DFT results

Crystal; Symmetry; Functional; Result
HfTiB4; Immm; optB86b-vdW; density of states within about 0.2 eV of the Fermi level 0.131 states/eV per atom
NaTlSn₂F₆; R3; HSE06 hybrid DFT; calculated band gap 4.12 eV
Y₂PS; R-3m; r2SCAN meta-GGA; "reflectance (450 nm) 23 %; reflectance (550 nm) 13 %; reflectance (633 nm) 3 %; reflectance (650 nm) 6 %"
Cs₃ScF₆ (cesium hexafluoroscandate); Fm-3m; DFT (PBEsol); calculated smallest direct gap 6.420 eV
Fe₅Al₄; I4/mmm; r2SCAN meta-GGA; net magnetic moment 1.38 μB per atom
Ca2Mg3Au4; P21/c; r2SCAN meta-GGA; resistivity times mean free path along worst axis 23.6 ×10⁻¹⁶ Ω m²
CaPdAl; Pbcm; r2SCAN meta-GGA; "shear modulus 30.5 GPa; Young's modulus 79.6 GPa; Poisson ratio 0.30; density 4.61 g/cm³; hydrostatic bulk modulus 66.5 GPa; universal anisotropy index 1.2"
Pd7GeSb2; I4/mmm; r2SCAN meta-GGA; "plasma frequency 3.79 eV; rms Fermi velocity 6.57 ×10⁵ m/s; resistivity times mean free path 23.8 ×10⁻¹⁶ Ω m²; lowest plasma frequency 3.76 eV; highest plasma frequency 3.81 eV; resistivity times mean free path along best axis 23.1 ×10⁻¹⁶ Ω m²"